Cd2STe [Pmn21], at 1.5 GPa / PET-OMAD-S (machine-learned potential) (remark: without LO-TO splitting) / maximum zone-center phonon frequency (no LO-TO splitting) 282 cm⁻¹
intermetallic WMnNiAl [No. 216], under +4.5% shear between [001] and [110] / r²SCAN (remark: without LO-TO splitting) / maximum zone-center phonon frequency (no LO-TO splitting) 361 cm⁻¹
intermetallic V2Ta3 [No. 166] / GGA-PBEsol (remark: without LO-TO splitting) / maximum zone-center phonon frequency (no LO-TO splitting) 219 cm⁻¹
Ta5VPtSb (tantalum vanadium platinum antimonide) [No. 25] / SevenNet-l3i5 (machine-learned potential) (remark: without LO-TO splitting) / maximum zone-center phonon frequency (no LO-TO splitting) 230 cm⁻¹